With DFT (PBE), we obtain for silica (SiO2) [No. 141] a volume of the conventional unit cell (Z = 4) of 106.1 Å³.
Calculations on Heusler ZrPd2In with r2SCAN meta-GGA yield a volume of the conventional unit cell of 285.2 Å³, a number of atoms in the cell of 16 and a volume per atom of 17.83 Å³.